DFT results

crystal  space group  method  result
A15 Nb3Si  -  DFT (LDA)  cell volume V 127.8 Å³; number of atoms in the cell 8; volume per atom 15.98 Å³
O6 Ru1 Sr4  R-3c  DFT-PBEsol  cell volume V (hexagonal axes) 952.1 Å³; number of formula units Z 6; volume per atom 14.43 Å³